formula; space group; case; functional; remark; result
BaSrTe2; P4/mmm; -; r2SCAN+rVV10; -; "gap slope with pressure -66.3 meV/GPa; calculated gap slope with log volume 2.27 eV; calculated least direct gap slope with log volume 2.27 eV; hydrostatic bulk modulus 34.2 GPa"
P-6m2 MoP(10-10) on P-1 HfZrO4(001) [baddeleyite (001)]; -; -; r2SCAN+rVV10 with HSE06 band edges; this method failed a lab check: a barrier's change between two metals on one substrate; "electron barrier 1.97 eV; hole barrier 3.40 eV"
Al2Co2Ru2NbTa; #115; 1:1 superlattice; PBEsol+DMFT; -; calculated band gap 0.00 eV
ZrCoCe2S5; #36; -; HSE06; -; calculated band gap 0.00 eV
MgPd2PtO6; Cmmm; O vacancy, site 8p at 0.21 0.37 0, in equilibrium with the phases into which the crystal would decompose; r2SCAN with HSE06 band edges; -; formation energy with Fermi level in mid gap 1.49 eV
VNbO2F6; #38; -; r2SCAN+rVV10; -; energy above competing phases 12 meV/atom
Tl5Hg2I4Br5; I4/mcm; -; r2SCAN+rVV10; -; "mean phonon frequency (Tl) 39 cm-1; mean phonon frequency (Hg) 60 cm-1; mean phonon frequency (I) 68 cm-1; mean phonon frequency (Br) 86 cm-1"
Cu4CaP2; #136; -; r²SCAN; -; "rms displacement along one axis at 298 K (Ca) 0.078 Å; rms displacement along one axis at 298 K (Cu) 0.091 Å; rms displacement along one axis at 298 K (P) 0.076 Å"